Formula  Symmetry  Case  Theory  Transition level above valence band (+1/0) [eV]  Transition level below conduction band (+1/0) [eV]
BaGe2As2  P42mc  Te on As's site  DD-RSH-CAM  0.63  0.01